First-principles data

compound & symmetry & theory & calculated bandgap energy [eV] \\
\hline
Sr$_{2}$Ag$_{3}$Sn$_{2}$ & C2/m & DFT (r2SCAN) & 0.0 \\
RaZnOS & Cmcm & hybrid DFT (HSE06) & 3.3 \\